[r²SCAN] tetragonal ScRh4Ge6 (space group I-42m): real relative permittivity (n² − k²) at 633 nm = 15, imaginary part of the dielectric function at 633 nm = 18
[r²SCAN] orthorhombic Y5ZrIr6 (space group Cmmm): real relative permittivity (n² − k²) at 633 nm = -7.0, imaginary part of the dielectric function at 633 nm = 12